First-principles data

Calculations on rhombohedral intermetallic Ir₃Cu (No. 166) with r²SCAN yield a highest phonon energy of 31 meV.

With PBEsol+SOC, we obtain for orthorhombic intermetallic HfAu₃ (No. 59) a highest phonon energy of 20 meV.